orthorhombic Sc₆Co₂Ge (scandium cobalt germanide) (Immm, No. 71)
functional: r2SCAN
Im ε_inter at ħω = 3 eV: 14
Im ε_inter at ħω = 5 eV: 8.2

orthorhombic La₃PdAu₂ intermetallic (Cmmm, No. 65)
functional: r2SCAN
ħω_p (intraband, unscreened): 4.39 eV
smallest principal Drude plasma energy ħω_p: 4.30 eV
lowest plasmon frequency: 10.46 eV
localised surface plasmon Q factor (−ε1/ε2) for 633 nm light: 0.03
solar absorptance αs (opaque): 42 %
daylight transmittance of a 10 nm film: 32 %

hexagonal In₂SnO (indium tin oxide) (P6₃/mmc, No. 194)
functional: PBEsol
remark: without LO-TO splitting
maximum zone-center phonon frequency (no LO-TO splitting): 155 cm⁻¹

hexagonal AuRhO₂ (gold rhodium oxide) (P6₃/mmc, No. 194), absolute temperature 600 K
functional: r2SCAN
Λ_median of heat-carrying phonons: 49 nm
median velocity of the phonons responsible for heat conduction: 3.1 km s⁻¹
median lifetime of the phonons responsible for heat conduction: 13 ps

tetragonal CaLa₄Se₅ (calcium lanthanum selenide) (I4/m, No. 87), point defect Cl_Se (next to 1 Ca and 5 La), 1 of 15 replaced
functional: HSE06
energy of substitution: 1.12 eV

Ge5TeSe4 (C2/m)
functional: HSE06 + SOC
intrinsic thermopower along the most conductive direction at room temperature: 327 uV/K
intrinsic thermopower along the most conductive direction at 600 K: 151 uV/K
intrinsic thermopower along the most conductive direction at 900 K: 100 uV/K
zero-doping Seebeck coefficient at room temperature in the second most conductive principal direction: 230 uV/K
zero-doping Seebeck coefficient at 600 K in the second most conductive principal direction: 120 uV/K
zero-doping Seebeck coefficient at 900 K in the second most conductive principal direction: 84 uV/K

CoRh2Zn (P4/mmm)
functional: r2SCAN
ħω_p (intraband, unscreened): 5.21 eV
smallest principal Drude plasma energy ħω_p: 4.91 eV
localised surface plasmon Q factor (−ε1/ε2) for 633 nm light: 0.30
solar absorptance αs (opaque): 36 %
daylight transmittance of a 10 nm film: 18 %
bandwidth of hyperbolic dispersion: 0.00 eV

Cu3O2(BO3) (P21/c)
functional: r2SCAN
distance to the convex hull: 24 meV per atom
cohesive energy Ec: 4.78 eV/atom
mass density: 5.18 g/cm³

monoclinic HfNbTi₂C₄ (hafnium niobium titanium carbide) (Cm, No. 8), (0 1 0) slab, thickness t = 4.7 Å
functional: HSE06
remark: doubtful: it includes the strain energy of another functional's geometry
E_surf: 3.95 J m-2

tetragonal Ag₂TeI₄ (I4/m, No. 87)
functional: r2SCAN+rVV10
mn* parallel to the (001) plane: 0.63 mₑ
effective mass of electrons along the crystallographic c axis: 2.6 mₑ

tetragonal YMg₉Cu₂ intermetallic (I4₁/amd, No. 141)
functional: r2SCAN
dNN(Mg–Cu): 2.78 Å
closest Mg–Mg contact distance: 2.84 Å
dNN(Y–Mg): 3.54 Å

rhombohedral Zr₅C₃As₂ (R3̄m, No. 166)
functional: r2SCAN
phonon cutoff energy: 71 meV

Ru2MnGe (P4/mmm)
functional: r2SCAN
average atomic basin volume of ruthenium from Bader analysis: 15.7 Å³
average atomic basin volume of manganese from Bader analysis: 9.7 Å³
average atomic basin volume of germanium from Bader analysis: 12.2 Å³

trigonal Sr₃NbAl₂O₉ (strontium niobium aluminum oxide) (P3̄m1, No. 164), point defect La_Sr (site 2 of 2), La doping level: 16.7%
functional: MS-B86bl
density of states N(E) averaged over approximately EF ± 0.4 eV: 0.277 states/eV per atom

HfO₂-ZrO₂-TiO₂ glass (molar ratio 63:22:15)
functional: r2SCAN with HSE06's shift
remark: a learned potential made the glass
calculated Tauc band gap: 4.378 eV
index of refraction (n) for 633 nm light: 2.178

hexagonal Mg₃Ir intermetallic (P6₃cm, No. 185)
functional: r2SCAN
λep: 0.23
share of the total EPC constant due to the three lowest-frequency phonon branches: 18 %
critical temperature for superconductivity: 0.00 K
superconducting Tc from anisotropic theory: 0.00 K
phonon-enhanced Sommerfeld coefficient: 3.8 mJ/(K² mol of formula units)
density of states at the Fermi level for both spins: 0.33 per eV per atom

rhombohedral Tl₃PaSb₃S₈ (R3̄m, No. 166)
functional: r2SCAN+rVV10
volume: 27.3 Å³ per atom

Sm2ZrS5 (Pnma)
functional: r2SCAN
vibrational Helmholtz energy A_vib at 50 K: 37 meV per atom
vibrational Helmholtz energy A_vib at 100 K: 34 meV per atom
vibrational Helmholtz energy A_vib at 200 K: 18 meV per atom
vibrational Helmholtz energy A_vib at 298 K: -8 meV per atom
vibrational Helmholtz energy A_vib at 600 K: -129 meV per atom
vibrational Helmholtz energy A_vib at 1000 K: -349 meV per atom

zincblende Si₀.₅Ge₀.₅, (Oᵢ–B_Si) defect complex, chemically ordered alloy
functional: r2SCAN
remark: B_Si(-1) can rearrange into a lower defect
pairing energy (isolated defects minus complex) for (B_Si-Oᵢ)⁻¹ from B_Si⁻¹ + Oᵢ⁰: 0.22 eV

hexagonal FeGaBP₃O₁₂ (P6₃, No. 173)
functional: r2SCAN+U
volume: 11.3 Å³ per atom

triclinic CaCo₆O₁₂ (calcium cobalt oxide) (P1̄, No. 2), temperature: 300
functional: r2SCAN+U
remark: without scattering by spins
phonon thermal conductivity κph in the direction where it is highest, from the Boltzmann equation with r2SCAN+U at room temperature: 43.05 W/(m·K)
r2SCAN+U BTE mean phonon thermal conductivity at room temperature neglecting phonon-isotope scattering: 28.58 W/(m·K)
κL along a at room temperature (BTE, r2SCAN+U): 42.94 W/(m·K)
b-axis κL at room temperature from the phonon BTE with r2SCAN+U: 39.24 W/(m·K)
lattice thermal conductivity along the c axis at room temperature (BTE, r2SCAN+U): 17.16 W/(m·K)

tetragonal MgGa intermetallic (I4₁/a, No. 88)
functional: r2SCAN
11 component of the elastic stiffness tensor in Voigt notation: 91.9 GPa
12 component of the elastic stiffness tensor in Voigt notation: 29.1 GPa
13 component of the elastic stiffness tensor in Voigt notation: 44.8 GPa
33 component of the elastic stiffness tensor in Voigt notation: 96.8 GPa
44 component of the elastic stiffness tensor in Voigt notation: 35.2 GPa
66 component of the elastic stiffness tensor in Voigt notation: 9.9 GPa

orthorhombic Ca₄Ag₃Au intermetallic (Pmm2, No. 25)
functional: r2SCAN
avg. Bader charge (Ca): 1.36 e
avg. Bader charge (Ag): -1.29 e
avg. Bader charge (Au): -1.60 e

tetragonal Ti₄PdZn₅ intermetallic (P4/mmm, No. 123)
functional: r2SCAN
N(EF): 0.39 per eV per atom

CaIn2O4 (P21/m)
functional: r2SCAN
static relative permittivity: 13.7

tetragonal Y₃RhIr₂ intermetallic (P4/mmm, No. 123)
functional: r2SCAN
CIELAB lightness: 77
redness (a*): 5
colour coordinate b*: 25
C*: 26

ZnO–Ga₂O₃ glass (76.5 mol% ZnO, 23.5 mol% Ga₂O₃)
functional: r2SCAN+rVV10
remark: a learned potential made the glass
300 K min. thermal conductivity (Cahill-Pohl): 0.96 W/(m·K)
κ_min (Cahill-Pohl, high-T limit): 1.1 W/(m·K)
longitudinal sound speed cL: 5.13 km s⁻¹
transverse elastic wave velocity: 2.56 km s⁻¹

trigonal CsGeO₆I (P312, No. 149), keeping the RbGeO₆I lattice
functional: PBEsol+D3(BJ)
remark: without LO-TO splitting
maximum zone-center phonon frequency (no LO-TO splitting): 710 cm⁻¹

β-TiFeH (Pmma), (101) surface, ending in half a plane of H over Fe
functional: r2SCAN
site-projected magnetic moment of the outermost Ti atoms: 0.63 Bohr magnetons

InNb3(PO4)6 (R3)
functional: r2SCAN shifted to the HSE06 gap
refractive index at 589 nm (E ⊥ c): 1.82
nc(589 nm): 1.81

cubic WIr₇ intermetallic (Fm3̄m, No. 225)
functional: r2SCAN
enthalpy of formation: -0.13 eV/atom

monoclinic Nd(SO₄)(OH) (P2₁/c, No. 14)
functional: r2SCAN
hole effective mass mh* at 3° to the [101̄] axis: 1.7 mₑ
hole effective mass at 23° from the a* axis: 3.8 mₑ
effective mass of holes in the b direction: 39 mₑ